{"compound": "In₅NP₂As₂", "space_group": "#160", "system": "pressurized to 4 GPa", "method": "GFN1-xTB (tight binding)", "lowest optical phonon at the zone centre (negative if imaginary) [cm⁻¹]": -28.50}
{"compound": "TlPtHfLi", "space_group": "#216", "method": "PBEsol", "lowest optical phonon at the zone centre (negative if imaginary) [cm⁻¹]": 123.5, "mean electronic relative permittivity": 18.45, "mean lattice thermal conductivity at 300 K [W/(m K)]": 4.981, "mean lattice thermal conductivity at 300 K with a single isotope of each element [W/(m K)]": 5.010, "long-wavelength refractive index (mean over directions)": 4.295, "birefringence (extraordinary less ordinary index)": 0.000}
{"compound": "Al₂La₂S", "space_group": "#166", "method": "HSE06", "lowest optical phonon at the zone centre (negative if imaginary) [cm⁻¹]": 101.9}
{"compound": "AuNa₂KO₂", "space_group": "#58", "method": "PBEsol", "lowest optical phonon at the zone centre (negative if imaginary) [cm⁻¹]": 53.45}